First-principles data

Pb4PtTi3O12 [R3c], Tl on Pb's site by DFT-r2SCAN -> Huang–Rhys parameter S of the defect center 21.7